First-principles data

SnIn2MgO6 (space group R3)
functional: MACE-MPA-0 (machine-learned potential)
conventional cell volume (hexagonal axes, 30 atoms): 370.3 Å³
volume per atom: 12.34 Å³

Ta2Ag2Se5 (space group P-1)
functional: r2SCAN+rVV10
conventional cell volume: 1603 Å³
number of formula units Z: 8

NaTlPbCl6 (space group P-31c)
functional: r2SCAN+rVV10
conventional cell volume (Z = 2): 501.5 Å³

V6Sc3C8 (space group P-31m)
functional: DFT (r2SCAN)
conventional cell volume (Z = 1): 181.1 Å³
volume per atom: 10.65 Å³

NiCr8 (space group I4/mmm)
functional: MACE-MPA-0 (machine-learned potential)
conventional cell volume: 210.7 Å³
number of atoms in the cell: 18

SiSe2 (space group Ibam)
functional: DFT (PBEsol)
conventional cell volume (Z = 12): 1042 Å³

ZnB2GeO6 (space group R-3)
functional: r2SCAN+rVV10
conventional cell volume (hexagonal axes, 30 atoms): 259.9 Å³

AgYO2 (space group R-3m)
functional: DFT (r2SCAN)
conventional cell volume (hexagonal axes): 198.0 Å³
number of atoms in the cell: 12